First-principles data

[PBEsol] Ti₂Zr₂BiSb (space group Cmcm): volume of the unit cell (Z = 4) = 501.8 Å³